DFT results

According to r2SCAN+rVV10, γ-lithium beryllium silicate(110) surface has a surface electron affinity at the semilocal level of 0.43 eV and a surface ionisation energy I at the semilocal level of 6.97 eV.